Calculated properties

formula	symmetry	method	remark	result
Ca3ZnSc3S8	R-3m	DFT (r2SCAN)	-	energy above the convex hull 95 meV atom⁻¹; atomisation energy per atom 4.95 eV atom⁻¹; DOS(E$_{F}$) 0.23 per eV per atom; Sommerfeld parameter γ from the bare DOS at E$_{F}$ 8.2 mJ/(mol K²); calculated density 3.05 g/cm³
B2 ScRu	Pm-3m	PBEsol+DMFT	-	γ$_{el}$ 4.208 mJ/(mol K²)
silicon yttrium aluminum oxynitride glass (Y/(Si+Y+Al) = 0.36, Al/(Si+Y+Al) = 0.25, N/(N+O) = 0.2)	-	r²SCAN+rVV10	a learned potential made the glass	vibrational entropy at 300 K 1.91 k_B per atom; energy of zero-point motion 86.8 meV atom⁻¹
CoNiCu3	Imm2	PBEsol+DMFT	-	γ$_{el}$ 66.95 mJ/(mol K²)